Computed values

Sn<sub>2</sub>PaNiS<sub>5</sub> (Cmc2<sub>1</sub>) by r2SCAN+rVV10 => E<sub>f</sub> -0.9 eV per atom
BiNaRbCs (P6<sub>3</sub>mc) by r2SCAN+rVV10 => nearest-neighbour bond length d(Na–Bi) 3.36 Å, nearest-neighbour bond length d(Rb–Na) 3.87 Å, nearest-neighbour bond length d(Cs–Bi) 3.93 Å